formula	symmetry	theory	formation energy [eV/atom]
Sc3AlB4N2	R-3m	r2SCAN	-1.19